Calculated properties

triclinic BaBi7Ti6O24 (No. 1) | r²SCAN | single-crystal elastic constant C44 51.7 GPa | single-crystal elastic constant C55 49.4 GPa | single-crystal elastic constant C66 59.6 GPa | single-crystal elastic constant C14 -4.5 GPa | single-crystal elastic constant C15 2.1 GPa | single-crystal elastic constant C16 5.3 GPa
orthorhombic Ba2BeAs2 (No. 72) | HSE06 | calculated bandgap 1.1 eV
monoclinic YMg3In2 (No. 12) | r²SCAN | atomic volume 24 Å³ per atom
PrYbS3 (Cmcm), at 600 K | r²SCAN | Λ_median of heat-carrying phonons 9.1 nm | median phonon group velocity (heat-carrying modes) 2.1 km s⁻¹ | median lifetime of heat-carrying phonons 4.6 ps
trigonal Ir3Pd2Cu (No. 164), 3 GPa | WC | DOS within ~0.2 eV of E_F 1.360 states/eV per atom
tetragonal Hf5Fe4Zn (No. 123) | r²SCAN | avg. Bader vol. (Hf) 14.4 Å3 | avg. Bader vol. (Fe) 17.3 Å3 | avg. Bader vol. (Zn) 18.6 Å3
spinel GeCu2O4 (I41/amd), P substituting for Cu, 1 in 8 | r²SCAN | substitution energy 0.9 eV
monoclinic RbBS3 (No. 14), sulfur-site arsenic, 4e site, x = 0.43, y = 0.68, z = 0.67, in the growth limit that most favours the defect | r²SCAN with HSE06 band edges | formation energy in the +1 charge state with the Fermi level at the valence band maximum 0.59 eV | formation energy in the 0 charge state with the Fermi level at the valence band maximum 1.41 eV | formation energy in the -1 charge state with the Fermi level at the valence band maximum 2.78 eV
orthorhombic ZrV3CN3 (No. 38) | PBEsol | calculated bandgap 0.0 eV
cubic Cu2Hg2SF6 (No. 227) | r²SCAN | theoretical density 7.23 g/cm^3
monoclinic CaNi2O4 (No. 13) | r²SCAN+U and HSE06 | electronic dielectric constant 5.24 | ε_ion 4.70 | index of refraction (n) 2.29 | Δn 0.584 | below-bandgap Fresnel reflectance 0.154 | α_e 10.9 Å³ per formula unit
hexagonal GdCuSn (No. 186), 119Sn Mössbauer parameters | r²SCAN | isomer shift (IS) at the Sn site relative to CaSnO3 or SnO2 1.70 mm/s | tin quadrupole splitting Δ -0.65 mm/s | V_zz(Sn) 7.79 ×10²¹ V/m² | quadrupole asymmetry parameter for tin 0.02
rhombohedral Tl4Pu3ZrS8 (No. 166) | r²SCAN+rVV10 | Zr–S nearest-neighbor distance 2.61 Å | Pu–S nearest-neighbor distance 2.78 Å | Tl–S nearest-neighbor distance 3.17 Å
BaCu8P4 (I4/m) | r²SCAN | N(E_F) 0.29 per eV per atom
Sc3RhSi3 (Pnma) | r²SCAN | N(E_F) 0.44 per eV per atom
monoclinic Ni4Pt3Zn (No. 5) | r²SCAN | N(E_F) 0.99 per eV per atom
monoclinic CePuO5 (No. 15) | r²SCAN+U | μ_0M 0.21 T
triclinic C17H16N2S (No. 2) | r²SCAN+rVV10 | single-crystal elastic constant C24 -5.9 GPa | single-crystal elastic constant C25 3.4 GPa | single-crystal elastic constant C26 -6.2 GPa | single-crystal elastic constant C34 -3.7 GPa | single-crystal elastic constant C35 -1.4 GPa | single-crystal elastic constant C36 -0.3 GPa
tetragonal MgAs2 (No. 98), hydrogen at an interstitial site | r²SCAN with HSE06 band edges | charge-state transition level (+/-) referenced to the VBM 1.13 eV | charge-state transition level (+/-) under the CBM 0.36 eV
KCaCrO4 (P21/m) | r²SCAN+U shifted to the HSE06 gap | n_∞ 1.79 | electronic dielectric constant 3.20 | RI at 589 nm 1.84 | birefringence in the long-wavelength limit 0.069 | birefringence Δn at 589 nm 0.064 | energy at which direct absorption first reaches 1 per micrometre 2.49 eV
orthorhombic Sc3Zn2Si3 (No. 63) | r²SCAN | average QTAIM charge of Sc 1.45 e | average QTAIM charge of Zn -0.37 e | average QTAIM charge of Si -1.21 e
tetragonal CTe2 (No. 136) | HSE06+D3 | hole eff. mass (directional harmonic avg.) 0.662 m₀
orthorhombic PbAg2GeO4 (No. 23), 8 GPa | vdW-DF-C09 | calculated bandgap 0.6 eV
P-3m1 TiSe2(0001) on F-43m ZnTe(110) | r²SCAN+rVV10 (remark: this method failed a lab check: work of separation) | work per unit area to separate the interface into two free surfaces 0.202 J/m2